NbVMo14 (Cmmm) | DFT-r2SCAN | unscreened plasma energy of free electrons: 7.69 eV | least unscreened plasma energy over polarisations: 7.46 eV | lowest plasmon: 11.17 eV | plasmonic quality −ε1/ε2 at 633 nm: 0.04 | sunlight absorbed by an opaque piece: 34 % | daylight through a 10 nm film: 14 %
film of TiNi3 on c-BN(001) | DFT-r2SCAN | interface energy: 4.01 J/m²
Ca2BiO2(AsO4) (Cmc21), point defect Bi_Ca, in the growth that favours it most | r²SCAN with HSE06 band edges (remark: further charges may be stable) | formation energy with Fermi level in mid gap: 0.28 eV
thallium bismuth sulfide (R-3m), electrons | HSE06 + SOC | Seebeck coefficient at 900 K (doping 1e+18 per cm³): -112 μV/K | Seebeck coefficient at 900 K (doping 1e+19 per cm³): -263 μV/K | Seebeck coefficient at 900 K (doping 1e+20 per cm³): -163 μV/K